Simulation summary

Calculations on FeMn$_2$MgO$_4$ (Pc, no. 7) with r²SCAN+U yield a unit-cell volume of 165.9 Å³ and a number of atoms in the cell of 16.
Calculations on ZrHfY$_4$Si$_2$O$_{14}$ (Cm, no. 8) with SevenNet-l3i5 (machine-learned potential) yield a unit-cell volume (44 atoms) of 659.8 Å³.
Calculations on FeHfNaH$_6$ (F-43m, no. 216) with PBE yield a unit-cell volume (36 atoms) of 274.7 Å³.
Calculations on Rb2SnF6 (P-3m1) with PET-MAD-S 1.6 (machine-learned potential) yield a unit-cell volume (9 atoms) of 150.8 Å³.
With B3LYP, we obtain for Sr2Bi2O5 (Pnma) a unit-cell volume (36 atoms) of 729.4 Å³ and a volume per atom of 20.26 Å³.
With rVV10, we obtain for Pd$_2$NiMg (P4/mmm, no. 123) a unit-cell volume (4 atoms) of 58.54 Å³.
With r²SCAN+rVV10, we obtain for Zr5In4Al (P4/mmm) a unit-cell volume (10 atoms) of 211.8 Å³ and a volume per atom of 21.18 Å³.
Calculations on AgFe$_3$ (Pm-3m, no. 221) with LDA yield a unit-cell volume of 47.96 Å³, a number of formula units Z of 1 and a volume per atom of 11.99 Å³.
Calculations on Al$_2$GeO$_5$ (Cmcm, no. 63) with r2SCAN yield a unit-cell volume of 315.2 Å³ and a number of formula units Z of 4.
With r2SCAN, we obtain for GaInRb$_2$H$_4$ (Pmma, no. 51) a unit-cell volume of 350.1 Å³ and a number of atoms in the cell of 16.
With PET-OMat-S (machine-learned potential), we obtain for CrNiTe2 (R3m) a unit-cell volume (hexagonal axes, 12 atoms) of 311.7 Å³.
With r2SCAN, we obtain for RuCsClO$_6$ (P-1, no. 2) a unit-cell volume of 719.6 Å³ and a number of formula units Z of 4.